Computed values

formula; symmetry; theory; volume of the unit cell [Å³]; number of formula units Z; volume per atom [Å³]
AgAlS2; #115; SG4; 82.23; 1; 20.56